Simulation summary

Li2TlAlO4 (space group I-42m, no. 121) by DFT (r2SCAN) -> per-atom electron population of the occupied Tl(6s) states 0.8, occupied Tl 6s band center relative to the valence band maximum -4.89 eV, per-atom electron population of the occupied Tl(6p) states 0.8, occupied Tl 6p band center relative to the valence band maximum -2.26 eV, per-atom electron population of the occupied Al(3p) states 0.7, occupied Al 3p band center relative to the valence band maximum -2.56 eV
NiCoPd2Te6 (space group R3, no. 146) by DFT (r2SCAN) -> per-atom electron population of the occupied Te(5s) states 1.9, band center ε_5s − EF of occupied Te states -11.79 eV, per-atom electron population of the occupied Te(5p) states 4.2, band center ε_5p − EF of occupied Te states -3.51 eV
Ni2PdZn4 (space group I4/mmm) by DFT (r2SCAN) -> per-atom electron population of the occupied Ni(3d) states 9.1, band center ε_3d − EF of occupied Ni states -1.75 eV, per-atom electron population of the occupied Pd(4d) states 9.6, band center ε_4d − EF of occupied Pd states -3.73 eV, per-atom electron population of the occupied Zn(3d) states 10, band center ε_3d − EF of occupied Zn states -7.40 eV
HoNiSn2 (space group Pnma, no. 62) by DFT (r2SCAN) -> per-atom electron population of the occupied Ho(5d) states 2.3, band center ε_5d − EF of occupied Ho states -2.50 eV, per-atom electron population of the occupied Ni(3d) states 8.9, band center ε_3d − EF of occupied Ni states -2.00 eV, per-atom electron population of the occupied Sn(5s) states 1.4, band center ε_5s − EF of occupied Sn states -7.61 eV
YNiPb (space group Pnma, no. 62) by DFT (r2SCAN) -> per-atom electron population of the occupied Y(4d) states 2.1, band center ε_4d − EF of occupied Y states -2.15 eV, per-atom electron population of the occupied Ni(3d) states 8.9, band center ε_3d − EF of occupied Ni states -1.57 eV, per-atom electron population of the occupied Pb(6s) states 1.5, band center ε_6s − EF of occupied Pb states -9.28 eV
Tb2Co(SO4)2(TeO3)2 (space group P-1) by r2SCAN+U -> per-atom electron population of the occupied Te(5p) states 1.9, occupied Te 5p band center relative to the valence band maximum -4.42 eV, per-atom electron population of the occupied S(3p) states 1.2, occupied S 3p band center relative to the valence band maximum -7.17 eV, per-atom electron population of the occupied O(2p) states 4.9, occupied O 2p band center relative to the valence band maximum -3.42 eV
Ag3CrF6 (space group R-3c) by r2SCAN+U -> per-atom electron population of the occupied Ag(4d) states 10, occupied Ag 4d band center relative to the valence band maximum -0.82 eV, per-atom electron population of the occupied Cr(3d) states 3.9, occupied Cr 3d band center relative to the valence band maximum -2.32 eV, per-atom electron population of the occupied F(2p) states 5.7, occupied F 2p band center relative to the valence band maximum -4.10 eV
Mg3PN (space group P4/mbm, no. 127) by DFT (r2SCAN) -> per-atom electron population of the occupied P(3p) states 5.0, occupied P 3p band center relative to the valence band maximum -2.11 eV, per-atom electron population of the occupied N(2p) states 5.1, occupied N 2p band center relative to the valence band maximum -2.86 eV
C2H10AlN (space group P21/c, no. 14) by r2SCAN+rVV10 -> per-atom electron population of the occupied N(2p) states 3.7, occupied N 2p band center relative to the valence band maximum -5.02 eV, per-atom electron population of the occupied H(1s) states 0.8, occupied H 1s band center relative to the valence band maximum -3.46 eV, per-atom electron population of the occupied Al(3p) states 1.6, occupied Al 3p band center relative to the valence band maximum -1.65 eV
Sc2Fe3Cu (space group P63/mmc, no. 194) by DFT (r2SCAN) -> per-atom electron population of the occupied Sc(3d) states 2.0, band center ε_3d − EF of occupied Sc states -1.78 eV, per-atom electron population of the occupied Fe(3d) states 6.8, band center ε_3d − EF of occupied Fe states -2.38 eV, per-atom electron population of the occupied Cu(3d) states 9.6, band center ε_3d − EF of occupied Cu states -3.61 eV
Y2Au4AlSi3 (space group P-4m2, no. 115) by DFT (r2SCAN) -> per-atom electron population of the occupied Si(3p) states 3.2, band center ε_3p − EF of occupied Si states -4.02 eV
C30H12F6N2O2S4 (space group P-1) by r2SCAN+rVV10 -> per-atom electron population of the occupied N(2p) states 3.5, occupied N 2p band center relative to the valence band maximum -3.83 eV, per-atom electron population of the occupied S(3p) states 3.7, occupied S 3p band center relative to the valence band maximum -3.88 eV, per-atom electron population of the occupied F(2p) states 5.1, occupied F 2p band center relative to the valence band maximum -6.17 eV